Calculated properties

compound; space group; theory; result
TaWNi; Ima2; optB86b-vdW; volume of the unit cell (Z = 4) 176.4 Å³
La2O2(SO4); C2/c; RPBE; "cell volume V (36 atoms) 524.5 Å³; volume per atom 14.57 Å³"
Co₉MoTa₂; R3m, rhombohedral; EAM (force field); "unit-cell volume (hexagonal axes) 439.3 Å³; number of atoms in the cell 36"
MnTcO3; R3c; r2SCAN; cell volume V (hexagonal axes, Z = 6) 328.8 Å³
Pt₃PdIr₄; I4/mmm, tetragonal; r²SCAN+rVV10; unit cell volume (16 atoms) 232.3 Å³
Be₂ZnSe₃; Cc, monoclinic; HSE06; "conventional cell volume (24 atoms) 453.4 Å³; volume per atom 18.89 Å³"
AuAl4; Ccce; PBEsol; unit-cell volume (Z = 4) 358.5 Å³
Mo₂SnSe₂Te₄; P3m1, trigonal; rVV10; cell volume V (9 atoms) 245.4 Å³
Co₈PrP₅; Pmmn, orthorhombic; PBE; "conventional cell volume 342.7 Å³; number of formula units Z 2"
Al₂YInN₄; I-4, tetragonal; PBEsol; "unit cell volume 210.8 Å³; number of formula units Z 2"
SrCaAsCl; R-3m; r²SCAN+rVV10; "cell volume (hexagonal axes) 680.4 Å³; number of atoms in the cell 24"
Sc₂CHF; P3m1, trigonal; r²SCAN+D4; "unit cell volume (Z = 1) 56.90 Å³; volume per atom 11.38 Å³"